## SnSi₂C (space group R3m)
HSE06 hybrid DFT results
unit-cell volume (hexagonal axes, 12 atoms): 214.6 Å³
volume per atom: 17.88 Å³

## intermetallic CrRh₃Pt₂ (space group Cm)
GGA-PBEsol results
unit cell volume: 164.0 Å³
number of atoms in the cell: 12
volume per atom: 13.66 Å³